Computed values

We ran DFT (PBEsol) on HfSnO4 (Cmmm) (+2% biaxial strain in the (001) plane) and found that its static dielectric constant is 18.
When NbTaC2 (P4/mmm) is calculated with DFT (PBEsol), the density is 11.27 g/cm³, the mean distance to the nearest neighbour is 2.220 Å, the lattice constant a is 3.144 Å, the lattice constant c is 4.440 Å and the mean distance from the Nb site to its 6 nearest neighbours is 2.222 Å.
We ran DFT (r2SCAN) on silver niobate (Ima2) and found that its net magnetic moment is 0.0 μB per atom.
We ran DFT (r2SCAN) on LiBa2CaH7 (P1) and found that its density is 3.07 g/cm³ and its cohesive energy is 2.70 eV/atom.
We ran DFT (PBEsol) on MgZnO2 (P3m1) and found that its lowest optical phonon at the zone centre (negative if imaginary) is 131.1 cm⁻¹, its mean lattice thermal conductivity at 300 K is 42.00 W/(m K), its lattice thermal conductivity across the c axis at 300 K is 46.57 W/(m K), its lattice thermal conductivity along the c axis at 300 K is 32.87 W/(m K) and its mean lattice thermal conductivity at 300 K with a single isotope of each element is 45.74 W/(m K).
When TiNbCN (P4/mmm) is calculated with DFT (PBEsol), the volume is 10 Å³ per atom.
We ran DFT (PBE) on CeNb4Ru5 (P4/m) and found that its volume is 17 Å³ per atom.
When TiNb6Be (Pm-3) is calculated with DFT (r2SCAN), the formation energy is 0.1 eV per atom.